Cu1 Eu1 F1 S1 (P4/nmm); r2SCAN+SOC; magnetic moment per formula unit: 6.98 μB
Co1 La2 Ni1 S6 (R-3); RPBE (remark: another spin order may be lower); net moment per formula unit: 0.98 μB
Fe1 Pt6 Zn1 (P4/mmm); GGA-PBEsol; magnetic moment: 4.11 μB per formula unit
Mn2 Se4 Si1 (Pnma); r2SCAN meta-GGA; net moment: 0.00 μB/formula unit
Co1 Pd1 (P3m1); GGA-PBE (remark: another spin order may be lower); net moment per formula unit: 2.18 μB
C10 O2 Zr11 (P-3m1); GGA-PBEsol; magnetic moment: 0.00 μB per formula unit
Nb2FeCo3 (P63/mmc); GGA-PBE (remark: other calculations of this phase find no net moment); magnetic moment per formula unit: 2.59 μB
Ca1 Fe1 O24 P6 Sb2 Ti1 (R3); r2SCAN+U (remark: the magnetic order is undecided); net magnetic moment: 4.00 μB per formula unit
Pt4CuAl (C2/m); r2SCAN meta-GGA; total spin moment: 0.00 μB per formula unit
Cr3 Ir1 (Pm-3n); optB86b-vdW (remark: in its own antiferromagnetic order); net magnetic moment: 0.00 μB/formula unit
Li1 S2 Sm1 (R-3m); r2SCAN meta-GGA (remark: other calculations of this phase find no net moment); magnetic moment: 5.0 μB/formula unit
Al5 Fe7 Y6 (R-3m); r2SCAN meta-GGA (remark: the magnetic order is undecided); magnetic moment per formula unit: 12.41 μB
Ag5 Al5 Be1 Mg1 Te12 (P1); HSEsol; net magnetic moment per formula unit: 0.00 μB
Br6 Li2 Tc1 (P312); r2SCAN+rVV10; total magnetic moment per formula unit: 0.00 μB
WSiO5 (C2/c); HSE06 hybrid DFT; total spin moment: 0.00 μB/formula unit
Hf1 S4 V1 (P-3m1); HISS (remark: another spin order may be lower); net magnetic moment: 1.00 μB per formula unit
Bi1 In11 O48 W12 (Cmmm); r2SCAN+U (remark: the magnetic order is undecided); magnetic moment: 12.00 μB/formula unit
As1 Ba1 Ir1 O6 (P312); r2SCAN+rVV10 (remark: another spin order may be lower); net magnetic moment per formula unit: 2.00 μB
As1 Co3 Mn3 P1 Sb1 (P-6); r2SCAN meta-GGA (remark: another spin order may be lower); magnetic moment per formula unit: 12.26 μB
pyrite-type MgSe2; r2SCAN meta-GGA; net moment: 0.00 μB per formula unit
Ag2 Cr1 O3 (Pnna); PBE+U (remark: another spin order may be lower); magnetic moment: 2.09 μB per formula unit
Ac8 Al7 Ba2 Cs1 O34 Ta2 Ti2 (P4/mmm); r2SCAN meta-GGA; total spin moment per formula unit: 0.00 μB
TaSe2 (tantalum(IV) selenide) (R-3m); r2SCAN+D4; total spin moment per formula unit: 0.00 μB
Cr1 In1 O6 U1 (P-31c); r2SCAN+U; magnetic moment: 3.00 μB per formula unit
Nb2 O8 V1 W1 (Pmmm); r2SCAN meta-GGA (remark: another spin order may be lower); total magnetic moment: 2.88 μB per formula unit
BaGa2GeSe6 (BGGSe) (P1); r2SCAN+rVV10; net magnetic moment per formula unit: 0.00 μB
O13 Rb2 V6 (C2/m); PBE+U (remark: another spin order may be lower); total spin moment: 6.01 μB per formula unit
Co1 Fe2 Nb3 (P4/mmm); r2SCAN meta-GGA (remark: another spin order may be lower); total magnetic moment: 4.12 μB per formula unit
As2 Li2 Ta1 (P-3m1); r2SCAN meta-GGA; total magnetic moment: 0.00 μB/formula unit
Co1 Sc2 (I4/mcm); revPBE; net moment per formula unit: 0.00 μB
Cu3 Ge1 Mn2 (P63/mmc); OFR2 (remark: not the ground state); total spin moment: 7.73 μB per formula unit
Ca2 Co3 Pt1 (R-3m); GGA-PBEsol (remark: another spin order may be lower); magnetic moment: 3.85 μB per formula unit